First-principles data

hexagonal HfGe (P6₃/mmc) by DFT-r2SCAN → unit cell volume (Z = 4) 162.2 Å³, volume per atom 20.27 Å³
cubic MgCuIn (F4̄3m) by DFT (LDA) → unit cell volume (12 atoms) 226.0 Å³
triclinic Na₈Mg₂In₄SnGeTeSe₄S₁₁ (P1) by DFT-r2SCAN → unit cell volume 695.0 Å³, number of formula units Z 1
PtZn7Cd (Fmm2) by HSEsol → unit cell volume (36 atoms) 527.6 Å³
tetragonal Cu₁₆Cd₈TiSn₇Te₃₂ (I4̄2m) by DFT-r2SCAN → unit cell volume (Z = 2) 3846 Å³
orthorhombic NbMoSSe₃ (Pmm2) by rVV10 → unit cell volume 257.2 Å³, number of formula units Z 2
orthorhombic ZnCd₂S₃ (Cmc2₁) by PET-OMat-S (machine-learned potential) → unit cell volume (24 atoms) 576.0 Å³
orthorhombic RbLiTeS₃ (Cmcm) by r2SCAN+rVV10 → unit cell volume (24 atoms) 577.9 Å³, volume per atom 24.08 Å³
Y2LuAu5 (Amm2) by PET-OMAD-S (machine-learned potential) → unit cell volume 338.5 Å³, number of atoms in the cell 16
δ-NbH₂ by DFT-PBEsol → unit cell volume (Z = 4) 92.02 Å³
monoclinic SrCa₂YTe₄ (P2/m) by MACE-MPA-0 (machine-learned potential) → unit cell volume (8 atoms) 261.4 Å³, volume per atom 32.68 Å³
orthorhombic Al₂InGaPSb₃ (Amm2) by DFT-PBEsol → unit cell volume 447.5 Å³, number of atoms in the cell 16
tetragonal AlB₃N₄ (P4̄m2) by DFT-PBEsol → unit cell volume (Z = 1) 55.25 Å³
orthorhombic TaCo (Pnma) by DFT-PBEsol → unit cell volume 111.2 Å³, number of formula units Z 4
monoclinic RbYP₄O₁₂ (C2/c) by r2SCAN+rVV10 → unit cell volume (Z = 4) 935.3 Å³
cubic CsRbV₂N₄ (F4̄3m) by DFT-r2SCAN → unit cell volume 567.1 Å³, number of formula units Z 4, volume per atom 17.72 Å³
monoclinic PbGe₃SSe₃ (Pm) by rev-vdW-DF2 → unit cell volume 193.0 Å³, number of atoms in the cell 8, volume per atom 24.13 Å³
Cs (Fm-3m) by DFT-PBEsol (remark: doubtful) → unit cell volume 438.0 Å³, number of atoms in the cell 4
tetragonal Ta₃Mo₂Rh (P4/mmm) by r2SCAN+SOC → unit cell volume (Z = 1) 98.52 Å³
rhombohedral TaSeS (R3̄m) by r2SCAN+D3(BJ) → unit cell volume (hexagonal axes, 18 atoms) 379.3 Å³
Pb2ZrSnO6 (I4/m) by DFT (LDA) → unit cell volume (20 atoms) 270.5 Å³
tetragonal SnPb₃ (P4̄m2) by DFT-HSE06 → unit cell volume (4 atoms) 160.2 Å³
trigonal BaMgCu₂Si₂ (P3̄m1) by DFT-r2SCAN → unit cell volume (6 atoms) 117.2 Å³, volume per atom 19.53 Å³
orthorhombic Mg₃ZnO₄ (Pmmm) by PET-OMat-S+D3(BJ) (machine-learned potential) → unit cell volume 75.97 Å³, number of atoms in the cell 8